DFT results

Formula & Space group & Method & Result \\
\hline
B2 ScAg & Pm-3m & PW91 & volume of the conventional unit cell (Z = 1) 40.28 Å³ \\
Mg5TiAl2 & C222, no. 21 & r2SCAN & unit-cell volume (Z = 2) 316.5 Å³; volume per atom 19.78 Å³ \\
V2CuCS2 & P3m1 & PET-OMAD-S (machine-learned potential) & unit cell volume (Z = 1) 74.28 Å³ \\
Mg2Zn3 & R-3m, no. 166 & PET-OMat-S (machine-learned potential) & volume of the conventional unit cell (hexagonal axes, 15 atoms) 270.0 Å³ \\
Y5ScIn3 & P-62m & r2SCAN & volume of the unit cell 497.2 Å³; number of formula units Z 2 \\
LaMgNF2 & P4/mmm, no. 123 & r2SCAN & unit cell volume (5 atoms) 64.15 Å³; volume per atom 12.83 Å³ \\
InGa6As5Sb2 & Imm2, no. 44 & PBEsol & volume of the unit cell 701.1 Å³; number of formula units Z 2; volume per atom 25.04 Å³ \\
In6TeSe2S3 & Cm, no. 8 & SevenNet-l3i5+D3(BJ) (machine-learned potential) & unit-cell volume 699.9 Å³; number of atoms in the cell 24 \\
Sc2PtAl & Pmm2, no. 25 & r2SCAN & unit cell volume 73.84 Å³; number of formula units Z 1 \\
LaYPtZn & Amm2 & PET-MAD-S 1.6 (machine-learned potential) & conventional cell volume (8 atoms) 195.2 Å³; volume per atom 24.40 Å³ \\
Tl3La2BiS6 & C2/m, no. 12 & r²SCAN+rVV10 & cell volume 674.9 Å³; number of atoms in the cell 24 \\
Li5Sn2 & R-3m & r2SCAN & conventional cell volume (hexagonal axes) 378.8 Å³; number of formula units Z 3 \\